DFT results

r2SCAN+U+rVV10 predicts that Ag2Cl9MnRb3 (space group #164) has a formation energy from the elements of -1.50 eV/atom. r2SCAN meta-GGA predicts that CaYPt4Si4 (space group P4mm) has a formation energy from the elements of -1.09 eV/atom. MACE-MPA-0 (machine-learned potential) predicts that BaP2Pt2Y (space group #164) has a formation energy from the elements of -1.20 eV/atom. DFT-LDA gives AlRbTe2 (space group #140) a formation energy from the elements of -0.80 eV/atom. r2SCAN+rVV10 gives Hg(NO3)(OH) (space group P21/c) a formation energy from the elements of -0.56 eV/atom. PBE+D3 gives GeP4Rb4S12 (space group #15) a formation energy from the elements of -0.72 eV/atom. DFT (PBEsol) gives ordered In0.75Al0.25Sb0.75As0.25 (space group #6) a formation energy from the elements of -0.09 eV/atom. r2SCAN+U gives O15Pt2V8 (space group #15) a formation energy from the elements of -2.06 eV/atom. rVV10 gives InCu2Sn4 (space group R-3m) (remark: doubtful: it includes the strain energy of another functional's geometry) a formation energy from the elements of 0.06 eV/atom. PET-OMat-S (machine-learned potential) gives PdNiAuIn (space group Pmmm) a formation energy from the elements of -0.25 eV/atom. r2SCAN meta-GGA predicts that Ba2Ga10Pd (space group #139) has a formation energy from the elements of -0.50 eV/atom. In experiments on O4PbS (Pnma), the formation enthalpy is -1.586 eV/atom (BaSO4 type, 298 K). rev-vdW-DF2 predicts that barite-type O4PbS has a formation energy from the elements of -1.53 eV/atom. r2SCAN meta-GGA predicts that Zr2TaC3 (space group Immm) has a formation energy from the elements of -0.93 eV/atom. r2SCAN meta-GGA gives As2Hf6Si (space group #143) a formation energy from the elements of -0.82 eV/atom. r2SCAN meta-GGA gives Ba2Zn4AlGaPb2 (space group Amm2) a formation energy from the elements of -0.35 eV/atom. HSE06 hybrid DFT gives Al3Hf2Os (space group #194) a formation energy from the elements of -0.65 eV/atom.